Simulation summary

When KNaZn2P2 (P4mm) is calculated with DFT (LDA) (remark: without LO-TO splitting), the ω_max(Γ) is 299 cm⁻¹. When GeNb3C3Sn (R3m) is calculated with PET-OMAD-S (machine-learned potential), the minimum optical phonon frequency ω_min at the Γ point (imaginary modes negative) is 42.32 cm⁻¹. When the (11-20) surface of Ag2InGaO4 (P-3m1) (ending in Ag2InGaO4 over Ag2InGaO4, from the bulk band edges) is calculated with DFT-r2SCAN, the surface IP is 5.3 eV. We ran DFT-r2SCAN on IrPdB (Fdd2) and found that its shear modulus of elasticity is 76.4 GPa, its Young modulus is 208 GPa, its Poisson ratio is 0.36, its density is 13.8 g/cc, its bulk modulus (K) is 249 GPa and its A^U is 1.1. When Tl2Al2P2SbAs (Pm) (2 + 2 superlattice) is calculated with DFT-PBEsol, the formation enthalpy is 0.0 eV atom⁻¹. We ran r2SCAN+rVV10 and PBEsol+U on AgMn2InTe4 (I-42m) and found that its frequency of the most intense IR-active phonon is 195 cm⁻¹, its integrated intensity of the strongest infrared absorption band is 375 km/mol, its total integrated IR intensity is 904 km/mol and its ω_LO,max is 207 cm⁻¹. When Rb2NbO3F (I4mm) is calculated with DFT (LDA), the calculated electronic band gap is 1.6 eV. When Ba2NiRuTe6 (P2) is calculated with DFT-r2SCAN, the formation enthalpy is -1.0 eV atom⁻¹. When K2ThI6 (P-31m) is calculated with rVV10, the average volume per atom is 47 Å^3/atom. We ran DFT-r2SCAN on LaPt4Al3 (R-3m) (+2.25% biaxial strain in the (11-20) plane, other dimensions held) and found that its DOS within ~0.2 eV of E_F is 0.253 states/eV per atom, its energy relative to the unstrained structure is 16.27 meV atom⁻¹ and its avg. in-plane stress (+ = tension) is 6.183 GPa. We ran r2SCAN+rVV10 on Pbcn W2C(010) grown on Pm-3m Ca3PN(110) (remark: this method failed a lab check: work of separation) and found that its separation work is 2.58 J m-2. We ran r2SCAN+U on CuCoGaO4 (Imma) (at 300 K) and found that its wavenumber below which vibrational modes carry 50% of the heat current is 71 cm⁻¹ and its wavenumber below which vibrational modes carry 90% of the heat current is 163 cm⁻¹. When n-type carriers in Rb2PO3F (Pnma) is calculated with r2SCAN+SOC, the peak τ-scaled power factor σS²/τ at 300 K is 2.9 ×10¹⁰ W/(m K² s), the peak τ-scaled power factor σS²/τ at 600 K is 8.1 ×10¹⁰ W/(m K² s) and the peak τ-scaled power factor σS²/τ at 900 K is 15 ×10¹⁰ W/(m K² s). When Sr4Sc4In3Ga (I4mm) (+2% uniaxial strain along [110], other dimensions held) is calculated with DFT-PBEsol, the minimum optical phonon frequency ω_min at the Γ point (imaginary modes negative) is 56.58 cm⁻¹. We ran DFT-r2SCAN on Mg5Sn2Si2 (Cmce) and found that its density of electronic states at ε_F is 0.16 per eV per atom. When C8H12CdCl2N6O6 (P-1) is calculated with r2SCAN+rVV10, the distance between the nearest oxygen and hydrogen atoms is 0.97 Å, the distance between the nearest nitrogen and hydrogen atoms is 1.01 Å, the distance between the nearest carbon and hydrogen atoms is 1.08 Å, the distance between the nearest carbon and oxygen atoms is 1.23 Å, the distance between the nearest oxygen and nitrogen atoms is 1.23 Å and the distance between the nearest carbon and nitrogen atoms is 1.31 Å. We ran HISS on Ba2Hg (I4/mmm) and found that its minimum optical phonon frequency ω_min at the Γ point (imaginary modes negative) is 54.27 cm⁻¹. When ZnMnSn2O6 (R3) is calculated with r2SCAN+U, the elastic constant C15 is 7.3 GPa. We ran r2SCAN+rVV10 with HSE06 band edges on P63/mmc Ti(0001) on P-3m1 La2O3(0001) (remark: this method failed a lab check: a barrier's change between two metals on one substrate) and found that its E_c − E_F at the interface is 0.901 eV and its E_F − E_v at the interface is 4.37 eV. When MoB2O6 (Cm) is calculated with DFT-r2SCAN, the K_0 is 50 GPa. When TiW2CrCo8 (P3m1) is calculated with DFT-PBEsol, the magnetic moment is 0.4 Bohr magnetons per atom. When LaRhPtIn2 (P4/nmm) is calculated with DFT-r2SCAN, the mean Bader atomic volume of lanthanum is 23.2 Å³, the mean Bader atomic volume of rhodium is 22.1 Å³, the mean Bader atomic volume of platinum is 28.3 Å³ and the mean Bader atomic volume of indium is 19.3 Å³. We ran r2SCAN+rVV10 on InBi (Immm) and found that its ratio of absorption cross-section to particle volume for a small sphere suspended in water at wavelengths of 400 to 700 nm is 6.4 μm²/μm³ and its ratio of absorption cross-section to particle volume for a small sphere suspended in water at wavelengths of 700 to 1350 nm is 2.9 μm²/μm³. We ran PET-OMat-S (machine-learned potential) on Zn4Se2STe (Pm) (remark: doubtful: it includes the strain energy of another functional's geometry) and found that its formation enthalpy is -0.5 eV atom⁻¹.